## Ru5Ir6Co (Immm)
PBEsol+DMFT results
Sommerfeld coefficient: 36.95 mJ/(mol K²)

## CaPd3Te (P2_1/m, No. 11)
r2SCAN meta-GGA results
E above hull: 163 meV atom⁻¹
crystal binding energy relative to isolated atoms: 3.94 eV atom⁻¹
DOS at the Fermi level: 0.43 per eV per atom
Sommerfeld constant without mass enhancement: 5.05 mJ/(mol K²)
theoretical density: 8.20 g/cc
SOC-corrected formation energy: -0.598 eV atom⁻¹

## CaMg2In (F-43m, No. 216)
r2SCAN meta-GGA results
E above hull: 52 meV atom⁻¹
crystal binding energy relative to isolated atoms: 2.24 eV atom⁻¹
DOS at the Fermi level: 0.30 per eV per atom
Sommerfeld constant without mass enhancement: 2.84 mJ/(mol K²)
theoretical density: 3.40 g/cc

## MgTiO3 (C2/m)
DFT (PBEsol) results
lowest zone-center optical phonon frequency (negative if imaginary): 109.4 cm^-1
direction-averaged optical dielectric constant: 3.960
directionally averaged linear coefficient of thermal expansion (CTE) at 300 K: 6.747 ppm/°C
Grüneisen constant γ at 300 K: 0.903
isobaric heat capacity Cp at T = 300 K: 92.55 J/(mol K)
entropy at 298.15 K: 85.15 J/(mol K)
expt.: MgTiO3 (R-3): linear thermal expansion coefficient = 9.2 10⁻⁶/K (313 to 673 K, commercial dielectric ceramic grade), heat capacity = 91.9 J/(mol K) (298 K), standard entropy = 74.52 J/(mol K) (298 K)

## Au (R-3m)
r2SCAN meta-GGA results
E above hull: 0.0 meV atom⁻¹
crystal binding energy relative to isolated atoms: 3.42 eV atom⁻¹
DOS at the Fermi level: 0.27 per eV per atom
Sommerfeld constant without mass enhancement: 0.63 mJ/(mol K²)
theoretical density: 18.64 g/cc
expt.: Au (Fm-3m): cohesive energy = 3.78 eV per atom (at 0 K); Au (fcc, Fm-3m): Sommerfeld coefficient = 0.75 mJ/(mol K²); Au (native gold, Fm-3m): density = 19.3 g/cm³

## Zr3Fe2Ir (P4/mmm, No. 123)
r2SCAN meta-GGA results
E above hull: 128 meV atom⁻¹
crystal binding energy relative to isolated atoms: 5.94 eV atom⁻¹
DOS at the Fermi level: 0.61 per eV per atom
Sommerfeld constant without mass enhancement: 8.58 mJ/(mol K²)
theoretical density: 9.45 g/cc
SOC-corrected formation energy: -0.352 eV atom⁻¹

## CsPdS (C2/m, No. 12)
r2SCAN+rVV10 results
E above hull: 58 meV atom⁻¹
crystal binding energy relative to isolated atoms: 3.62 eV atom⁻¹
DOS at the Fermi level: 0.22 per eV per atom
Sommerfeld constant without mass enhancement: 1.53 mJ/(mol K²)
theoretical density: 5.20 g/cc

## Pt2TiSi (Cmcm, No. 63)
r2SCAN meta-GGA results
E above hull: 52 meV atom⁻¹
crystal binding energy relative to isolated atoms: 6.12 eV atom⁻¹
DOS at the Fermi level: 0.51 per eV per atom
Sommerfeld constant without mass enhancement: 4.80 mJ/(mol K²)
theoretical density: 12.89 g/cc
SOC-corrected formation energy: -0.927 eV atom⁻¹

## CaAlAsO (P6_3mc, No. 186)
r2SCAN meta-GGA results
vibrational entropy S_vib at T = 50 K: 6.4 J/(mol K)
vibrational entropy S_vib at T = 100 K: 25.6 J/(mol K)
vibrational entropy S_vib at T = 200 K: 66.0 J/(mol K)
vibrational entropy S_vib at T = 298 K: 97.2 J/(mol K)
vibrational entropy S_vib at T = 600 K: 160.4 J/(mol K)
vibrational entropy S_vib at T = 1000 K: 210.0 J/(mol K)

## Cu2SiTe3 (Imm2, No. 44)
r2SCAN+rVV10 results
E above hull: 24 meV atom⁻¹
crystal binding energy relative to isolated atoms: 3.52 eV atom⁻¹
DOS at the Fermi level: 0.12 per eV per atom
Sommerfeld constant without mass enhancement: 1.68 mJ/(mol K²)
theoretical density: 5.81 g/cc
SOC-corrected formation energy: -0.080 eV atom⁻¹
expt.: Cu2SiTe3 (phase not stated): density = 5.69 g/cm³ (300 K)

## La2Rh8As (Amm2, No. 38)
r2SCAN meta-GGA results
E above hull: 31 meV atom⁻¹
crystal binding energy relative to isolated atoms: 5.47 eV atom⁻¹
DOS at the Fermi level: 1.00 per eV per atom
Sommerfeld constant without mass enhancement: 26.0 mJ/(mol K²)
theoretical density: 9.99 g/cc

## CsYCdSe3 (Cmcm, No. 63)
r2SCAN+rVV10 results
vibrational entropy S_vib at T = 50 K: 46.8 J/(mol K)
vibrational entropy S_vib at T = 100 K: 112.8 J/(mol K)
vibrational entropy S_vib at T = 200 K: 202.8 J/(mol K)
vibrational entropy S_vib at T = 298 K: 259.8 J/(mol K)
vibrational entropy S_vib at T = 600 K: 362.4 J/(mol K)
vibrational entropy S_vib at T = 1000 K: 438.6 J/(mol K)

## CrMnFeSb (F-43m)
r2SCAN meta-GGA results
E above hull: 185 meV atom⁻¹
crystal binding energy relative to isolated atoms: 3.41 eV atom⁻¹
DOS at the Fermi level: 0.28 per eV per atom
Sommerfeld constant without mass enhancement: 2.68 mJ/(mol K²)
theoretical density: 8.05 g/cc
SOC-corrected formation energy: 0.071 eV atom⁻¹

## Pt8NiPd (P4/m, No. 83), +1.6% equibiaxial strain in (001), other strain components zero
PBEsol+DMFT results
Sommerfeld coefficient: 49.00 mJ/(mol K²)

## ScNiGa2 (Cmcm), (001) surface, 6.4 Å film
PBEsol+DMFT results
Sommerfeld coefficient: 7.652 mJ/(mol K²)

## tetragonal Mn2B (I4/mcm), j: 0.91, double counting: fixed, bands: pbesol, kelvin: 600
PBEsol+DMFT at 600 K with J = 0.91 eV and a fixed double counting, paramagnetic results
DMFT-calculated electronic gap of the paramagnet: 0.0 eV
DMFT mass renormalization: 2.60
DMFT Sommerfeld coefficient Cel/T per formula unit: 15.1 mJ/(mol K²)
largest long-lived local moment of the paramagnet along a single axis from dynamical mean-field theory: 1.10 Bohr magnetons
max. local √⟨m_z²⟩ (DMFT): 2.35 Bohr magnetons
expt.: Mn2B (phase not stated): band gap = 0 eV (a metal, no gap), Sommerfeld coefficient = 13.761 mJ/(mol K²)

## Ti2TaRh3 (P2/m)
r2SCAN meta-GGA results
E above hull: 56 meV atom⁻¹
crystal binding energy relative to isolated atoms: 6.29 eV atom⁻¹
DOS at the Fermi level: 0.87 per eV per atom
Sommerfeld constant without mass enhancement: 12.30 mJ/(mol K²)
theoretical density: 10.78 g/cc
SOC-corrected formation energy: -0.681 eV atom⁻¹

## PdNb2Se6 (C2/m, No. 12), ε_biax = -1.5% in the (100) plane
PBEsol+DMFT results
Sommerfeld coefficient: 5.004 mJ/(mol K²)

## InV2O6 (P2_1/m, No. 11), double counting: following, bands: pbesol, kelvin: 600
PBEsol+DMFT at 600 K results
proportion of states on the magnetic ions at the poorer edge of the DMFT band gap, defined as 0 if the gap is absent or set by a broad band: 0.00 %
electronic heat capacity coefficient by DMFT: 25.2 mJ/(mol K²)

## ScCrB4 (Cmmm, No. 65)
PBEsol+DMFT results
Sommerfeld coefficient: 1.956 mJ/(mol K²)

## Cs2BaCu3F12 (C2/m, No. 12)
r2SCAN meta-GGA results
E above hull: 6 meV atom⁻¹
crystal binding energy relative to isolated atoms: 3.93 eV atom⁻¹
DOS at the Fermi level: 0.20 per eV per atom
Sommerfeld constant without mass enhancement: 8.6 mJ/(mol K²)
theoretical density: 4.72 g/cc

## SrCaAuAs (F-43m, No. 216)
r2SCAN+rVV10 results
vibrational entropy S_vib at T = 50 K: 34.4 J/(mol K)
vibrational entropy S_vib at T = 100 K: 80.8 J/(mol K)
vibrational entropy S_vib at T = 200 K: 142.4 J/(mol K)
vibrational entropy S_vib at T = 298 K: 180.4 J/(mol K)
vibrational entropy S_vib at T = 600 K: 249.2 J/(mol K)
vibrational entropy S_vib at T = 1000 K: 300.0 J/(mol K)

## MnPt (P4/mmm, No. 123)
r2SCAN meta-GGA results
vibrational entropy S_vib at T = 50 K: 6.4 J/(mol K)
vibrational entropy S_vib at T = 100 K: 23.0 J/(mol K)
vibrational entropy S_vib at T = 200 K: 50.4 J/(mol K)
vibrational entropy S_vib at T = 298 K: 68.8 J/(mol K)
vibrational entropy S_vib at T = 600 K: 102.6 J/(mol K)
vibrational entropy S_vib at T = 1000 K: 127.8 J/(mol K)

## CaZn2Al4 (Cmmm)
r2SCAN meta-GGA results
E above hull: 44 meV atom⁻¹
crystal binding energy relative to isolated atoms: 2.97 eV atom⁻¹
DOS at the Fermi level: 0.29 per eV per atom
Sommerfeld constant without mass enhancement: 4.83 mJ/(mol K²)
theoretical density: 3.62 g/cc